First-principles data

Y2RhGa [P4/mmm]
functional: r²SCAN
volume of the conventional unit cell (Z = 1): 85.72 Å³

ZrFe4As2 [P42/mnm]
functional: r²SCAN
unit cell volume: 197.5 Å³
number of atoms in the cell: 14
volume per atom: 14.11 Å³

La3Rh2Pt7 [R-3m]
functional: r²SCAN
cell volume (hexagonal axes): 685.4 Å³
number of atoms in the cell: 36

Cr2AlB2 [Cmmm]
functional: GGA-PBEsol
unit cell volume: 92.42 Å³
number of formula units Z: 2
volume per atom: 9.242 Å³

Bi2As2Se3 [R-3m]
functional: optB86b-vdW
volume of the unit cell (hexagonal axes, Z = 3): 556.3 Å³
volume per atom: 26.49 Å³

Sr2Y2Ge2O [I4/mmm]
functional: r²SCAN
unit-cell volume (14 atoms): 356.6 Å³
volume per atom: 25.47 Å³

Fe3Ge [Pm-3m]
functional: mBEEF
cell volume: 48.11 Å³
number of atoms in the cell: 4
volume per atom: 12.03 Å³

Sc3MgZr4Tc16 [P3m1]
functional: r²SCAN
unit cell volume: 403.2 Å³
number of formula units Z: 1